Calculated properties

Formula & Symmetry & System & Theory & Remark & Formation energy with Fermi level at valence band top (charge -2) [eV] \\
\hline
Ta₂BaO₆ & P-31m, #162 & C substituting for O, at the allowed chemical potentials that minimize its formation energy & r2SCAN with HSE06 band edges & further charges may be stable & 11.18 \\